1. Nb3SI3Br3Cl (P3m1): r²SCAN+rVV10 formation energy from the elements -1.05 eV/atom